{"formula": "chalcopyrite LiInTe2", "sg": "I-42d", "xc": "r2SCAN + SOC", "undoped thermopower S at 900 K with relaxation time inversely proportional to the DOS [uV/K]": -462}
{"formula": "Sn6SiO8", "sg": "F-43m", "xc": "r2SCAN + SOC", "undoped thermopower S at 900 K with relaxation time inversely proportional to the DOS [uV/K]": -922}
{"formula": "Ca1 Cu1 Se3 Y1", "sg": "Cmcm, no. 63", "xc": "r2SCAN + SOC", "undoped thermopower S at 600 K with relaxation time inversely proportional to the DOS [uV/K]": -468, "undoped thermopower S at 900 K with relaxation time inversely proportional to the DOS [uV/K]": -457}
{"formula": "Li2AgGe", "sg": "R-3m", "xc": "HSE06 + SOC", "undoped thermopower S at room temperature with relaxation time inversely proportional to the DOS [uV/K]": 1, "undoped thermopower S at 900 K with relaxation time inversely proportional to the DOS [uV/K]": 8}
{"formula": "As2 Sn2 Te5", "sg": "P-3m1, no. 164", "xc": "r2SCAN + SOC", "remark": "The undoped crystal's own electrons and holes change the coefficient by 10 μV/K or more up to 10¹⁹ per cm³ at 300 K, up to 10²⁰ at 600 K and up to 10²⁰ at 900 K, and the second set's often at heavier doping and lower temperature too. Those values hang on the gap, and on giving electrons and holes the same relaxation time. r2SCAN usually makes a gap too narrow", "undoped thermopower S at 600 K with relaxation time inversely proportional to the DOS [uV/K]": 35, "undoped thermopower S at 900 K with relaxation time inversely proportional to the DOS [uV/K]": 26}
{"formula": "ordered Mg0.5Hg0.5SiP2", "sg": "I-4, no. 82", "xc": "r2SCAN + SOC", "undoped thermopower S at 900 K with relaxation time inversely proportional to the DOS [uV/K]": -964}
{"formula": "Mo1 S1 Se1", "sg": "P-6m2, no. 187", "xc": "r2SCAN + SOC", "remark": "The undoped crystal's own electrons and holes change the coefficient by 10 μV/K or more up to 10¹⁸ per cm³ at 600 K and up to 10¹⁹ at 900 K, and the second set's often at heavier doping and lower temperature too. Those values hang on the gap, and on giving electrons and holes the same relaxation time. r2SCAN usually makes a gap too narrow. HSE06 gives these bands a gap of 0.97 eV", "undoped thermopower S at 900 K with relaxation time inversely proportional to the DOS [uV/K]": -95}
{"formula": "ordered Cd0.5Zn0.5Te", "sg": "I-42d, no. 122", "xc": "r2SCAN + SOC", "undoped thermopower S at 900 K with relaxation time inversely proportional to the DOS [uV/K]": -683}
{"formula": "Bi3 Sb1 Te6", "sg": "R-3m, no. 166", "xc": "HSE06 + SOC", "undoped thermopower S at room temperature with relaxation time inversely proportional to the DOS [uV/K]": -78, "undoped thermopower S at 600 K with relaxation time inversely proportional to the DOS [uV/K]": -107, "undoped thermopower S at 900 K with relaxation time inversely proportional to the DOS [uV/K]": -107}
{"formula": "Cu2CdGeTe4", "sg": "I-42m", "xc": "HSE06 + SOC", "undoped thermopower S at room temperature with relaxation time inversely proportional to the DOS [uV/K]": -437, "undoped thermopower S at 600 K with relaxation time inversely proportional to the DOS [uV/K]": -256, "undoped thermopower S at 900 K with relaxation time inversely proportional to the DOS [uV/K]": -174}
{"formula": "chalcopyrite BeGeP2", "xc": "HSE06 + SOC", "undoped thermopower S at 900 K with relaxation time inversely proportional to the DOS [uV/K]": -125}
{"formula": "Ba2Pd(PO4)2", "sg": "C2/m", "xc": "r2SCAN + SOC", "remark": "The holes are so heavy that they may hop rather than move in bands, which the calculation assumes", "undoped thermopower S at 900 K with relaxation time inversely proportional to the DOS [uV/K]": -717}
{"formula": "Te2Se", "sg": "R3m", "xc": "r2SCAN + SOC", "remark": "The undoped crystal's own electrons and holes change the coefficient by 10 μV/K or more up to 10¹⁹ per cm³ at 600 K and up to 10²⁰ at 900 K, and the second set's often at heavier doping and lower temperature too. Those values, of which some even have their sign reversed, hang on the gap, and on giving electrons and holes the same relaxation time. r2SCAN usually makes a gap too narrow. HSE06 gives these bands a gap of 0.41 eV", "undoped thermopower S at room temperature with relaxation time inversely proportional to the DOS [uV/K]": -521, "undoped thermopower S at 600 K with relaxation time inversely proportional to the DOS [uV/K]": -255, "undoped thermopower S at 900 K with relaxation time inversely proportional to the DOS [uV/K]": -170}
{"formula": "As1 Au1 Na2", "sg": "Cmcm, no. 63", "xc": "r2SCAN + SOC", "remark": "The undoped crystal's own electrons and holes change the coefficient by 10 μV/K or more up to 10¹⁹ per cm³ at 600 K and up to 10¹⁹ at 900 K, and the second set's often at heavier doping and lower temperature too. Those values, of which some even have their sign reversed, hang on the gap, and on giving electrons and holes the same relaxation time. r2SCAN usually makes a gap too narrow. HSE06 gives these bands a gap of 0.69 eV", "undoped thermopower S at room temperature with relaxation time inversely proportional to the DOS [uV/K]": -675, "undoped thermopower S at 600 K with relaxation time inversely proportional to the DOS [uV/K]": -363, "undoped thermopower S at 900 K with relaxation time inversely proportional to the DOS [uV/K]": -260}
{"formula": "Sn1 Te4 Y4", "sg": "C2/m, no. 12", "xc": "HSE06 + SOC", "undoped thermopower S at room temperature with relaxation time inversely proportional to the DOS [uV/K]": -1, "undoped thermopower S at 600 K with relaxation time inversely proportional to the DOS [uV/K]": -1, "undoped thermopower S at 900 K with relaxation time inversely proportional to the DOS [uV/K]": -8}
{"formula": "As2Se2S", "sg": "C2/m", "xc": "HSE06 + SOC", "undoped thermopower S at 600 K with relaxation time inversely proportional to the DOS [uV/K]": -943, "undoped thermopower S at 900 K with relaxation time inversely proportional to the DOS [uV/K]": -633}